Calculated properties

crystal; symmetry; method; result
Pd8InBi2; Immm; r2SCAN; "conventional cell volume (Z = 2) 389.4 Å³; volume per atom 17.70 Å³"
HfVS3; C2/m; r2SCAN; "volume of the conventional unit cell (Z = 4) 390.0 Å³; volume per atom 19.50 Å³"
Mg2RuGa3; R-3m; r2SCAN+D3(BJ)+SOC; "conventional cell volume (hexagonal axes) 289.7 Å³; number of formula units Z 3"
W2Mo2S7Se; Pm; PBE+D3(BJ); "conventional cell volume 211.1 Å³; number of formula units Z 1"